Computed values

Ag6Zn4Al [Cmcm] by r2SCAN meta-GGA => C_abs/V of a small sphere in water (400–700 nm) 15 μm²/μm³, C_abs/V of a small sphere in water (700–1350 nm) 2.7 μm²/μm³
K2TeBr4I2 [C2/m] by DFT (PBEsol) => calculated band-gap energy 1.70 eV
orthorhombic AsCdPSn [I2_12_12_1, orthorhombic], at a temperature of 300 K by r2SCAN+rVV10 => phonon frequency at 50% of cumulative κ_lat (grain size 100 nm) 45 cm⁻¹, phonon frequency at 90% of cumulative κ_lat (grain size 100 nm) 111 cm⁻¹
hexagonal CdSe [P6_3mc, hexagonal] by r2SCAN and r2SCAN+rVV10 => optical dielectric constant 6.45, ionic permittivity 3.28, index of refraction 2.54, birefringence 0.003, below-gap reflectance 0.189, αel 8.74 Å³ per formula unit; vs experiment: CdSe (phase not stated): refractive index = 2.45 (wavelength region 1-8 um); CdSe (wurtzite, P63mc): electronic permittivity = 5.98 (directional average), size of the birefringence = 0.019 (single crystal)
CoIn3 [P42/mnm], electrons by r2SCAN + SOC (remark: The undoped crystal's own electrons and holes change the coefficient by 10 μV/K or more up to 10²¹ per cm³ at 300 K, up to 10²¹ at 600 K and up to 10²¹ at 900 K, and the second set's often at heavier doping and lower temperature too. Those values hang on the overlap, and on giving electrons and holes the same relaxation time) => absolute Seebeck coefficient S(T = 600 K) at doping level N = 1e+18 cm⁻³ -21 μV K⁻¹, absolute Seebeck coefficient S(T = 600 K) at doping level N = 1e+19 cm⁻³ -21 μV K⁻¹, absolute Seebeck coefficient S(T = 600 K) at doping level N = 1e+20 cm⁻³ -21 μV K⁻¹, absolute Seebeck coefficient S(T = 600 K) at doping level N = 1e+21 cm⁻³ -30 μV K⁻¹
perovskite GaO3Y [Pnma, orthorhombic], Y-site Sc, 1/8 substitution by DD-RSH-CAM => calculated widest DOS gap near the Fermi level EF 6.929 eV, calculated electronic gap between occupied and empty levels 6.929 eV
triclinic C17H13N3O [P-1, triclinic] by r2SCAN+rVV10 => hole effective mass at 4° from the normal to the ab plane 10 mₑ, mh* (8° from b) 45 mₑ
monoclinic HfMo2O8 [C2/c, monoclinic], (001) in-plane biaxial strain of +1% by r2SCAN meta-GGA => lowest zone-center optical phonon frequency (negative if imaginary) 68.42 cm⁻¹
cubic CrSi(201) surface [P2_13, cubic], without spin polarization by DFT (PBEsol) => vacuum work function 4.70 eV; vs experiment: CrSi (P213): work function = 3.47 eV (298 K)
Tl2SnS3 [C2/m] by DFT (PBEsol) => formation enthalpy -0.37 eV/atom
Cr3NiAs4 [P2/m] by r2SCAN meta-GGA => Bader volume averaged over Cr sites 11.0 Å^3, Bader volume averaged over Ni sites 11.5 Å^3, Bader volume averaged over As sites 21.3 Å^3
CsKH2Cl4 [I422] by HSE06+BSE => exciton binding energy (lowest direct state) 1.022 eV, lowest optically allowed excitonic transition energy 5.529 eV, index of refraction at 589 nm (excitons included) 1.746
trigonal AlCu2GaO4 [P-3m1, trigonal], vacancy on the Ga sublattice by HSE06 hybrid DFT => trap level Et − Ev (−2/−3) 1.16 eV, trap depth Ec − Et (−2/−3) 1.73 eV
orthorhombic Al2Sn2Sr3 [Immm, orthorhombic], n-type carriers by r2SCAN + SOC (remark: The undoped crystal's own electrons and holes change the coefficient by 10 μV/K or more up to 10²¹ per cm³ at 300 K, up to 10²¹ at 600 K and up to 10²¹ at 900 K, and the second set's often at heavier doping and lower temperature too. Those values hang on the overlap, and on giving electrons and holes the same relaxation time. r2SCAN can close a real gap. HSE06 gives these bands no gap) => (S²σ/τ)_max at T = 600 K 0.33 ×10¹⁰ W/(m K² s), (S²σ/τ)_max at T = 900 K 1.0 ×10¹⁰ W/(m K² s)
tetragonal Ag2Ge2Pr [I4/mmm, tetragonal], neutral vacancy on the Ge sublattice, Ge-rich by r2SCAN meta-GGA => formation energy without structural relaxation 1.62 eV, net magnetic moment change without the 4f contribution 0.0 Bohr magnetons
cubic Ni8RhS8 [Fm-3m, cubic] by r2SCAN meta-GGA => bare plasma frequency ωpl 2.60 eV, rms band velocity at the Fermi level 2.27 ×10⁵ m/s, figure of merit ρ0λ 18.1 ×10⁻¹⁶ Ω m², current spin polarization 29 %